* Sr2IrCu in R3m, no. 160: r2SCAN+rVV10 mean interband ε2 from 800 to 2500 nm 29
* SrGa4Al2 in Immm, no. 71: r2SCAN mean interband ε2 from 800 to 2500 nm 21
* Ga2TaNb2S6 in R32, no. 155: r2SCAN+rVV10 mean interband ε2 from 800 to 2500 nm 2.3
* Ti5Si2Bi in I4/mcm: r2SCAN mean interband ε2 from 800 to 2500 nm 31
* LaMg2InGe in I4mm, no. 107: r2SCAN mean interband ε2 from 800 to 2500 nm 32
* Y2IrAuGa4 in Amm2, no. 38: r2SCAN mean interband ε2 from 800 to 2500 nm 25
* LaSnTe in P4/nmm, no. 129: r2SCAN+rVV10 mean interband ε2 from 800 to 2500 nm 9.5
* LaHgGe in C2/m, no. 12: r2SCAN mean interband ε2 from 800 to 2500 nm 31
* Ti3Cu4In2 in P-3m1: r2SCAN mean interband ε2 from 800 to 2500 nm 27
* Y3IrPd2Sn3 in P-62m: r2SCAN mean interband ε2 from 800 to 2500 nm 14
* Mg2TaPd9 in P4/mmm, no. 123: r2SCAN mean interband ε2 from 800 to 2500 nm 27
* AgAu6Bi in P4/mmm, no. 123: r2SCAN mean interband ε2 from 800 to 2500 nm 55
* Pd6Pt2Sb in Immm, no. 71: r2SCAN mean interband ε2 from 800 to 2500 nm 53
* Sc3SiC in Pm-3m, no. 221: r2SCAN mean interband ε2 from 800 to 2500 nm 8.6
* Sr2MgIr2 in Immm, no. 71: r2SCAN mean interband ε2 from 800 to 2500 nm 17
* LaPtAuAl5 in Imm2: r2SCAN mean interband ε2 from 800 to 2500 nm 25
* CaRu2GeSi in I4mm, no. 107: r2SCAN mean interband ε2 from 800 to 2500 nm 29
* Co2Pt in I4/mmm, no. 139: r2SCAN mean interband ε2 from 800 to 2500 nm 47
* La2Pd9Bi in P4/mmm, no. 123: r2SCAN mean interband ε2 from 800 to 2500 nm 28
* RhRuO4 in I41md: r2SCAN mean interband ε2 from 800 to 2500 nm 19
* Li6PaO6 in R-3m: r2SCAN mean interband ε2 from 800 to 2500 nm 2.2
* La2Rh4Ge3 in Cmce, no. 64: r2SCAN mean interband ε2 from 800 to 2500 nm 39
* Y2PtAl6Ge4 in R-3m, no. 166: r2SCAN mean interband ε2 from 800 to 2500 nm 16
* BaMg2Si2 in P4/nmm: r2SCAN mean interband ε2 from 800 to 2500 nm 8.6
* Pd2Ga3 in P-3m1, no. 164: r2SCAN mean interband ε2 from 800 to 2500 nm 20
* NiRhCu6 in Amm2, no. 38: r2SCAN mean interband ε2 from 800 to 2500 nm 53
* Hf2GaBi3 in P-4m2, no. 115: r2SCAN mean interband ε2 from 800 to 2500 nm 27
* TiTaCAs in P-6m2, no. 187: r2SCAN mean interband ε2 from 800 to 2500 nm 39
* SrMgPdSn2 in P4/nmm: r2SCAN mean interband ε2 from 800 to 2500 nm 29
* CeFe4Al8 in I4/mmm, no. 139: r2SCAN mean interband ε2 from 800 to 2500 nm 42
* Sc2TiZnO in P4/mmm: r2SCAN mean interband ε2 from 800 to 2500 nm 25
* Sc6IrPt5 in Cmmm: r2SCAN mean interband ε2 from 800 to 2500 nm 11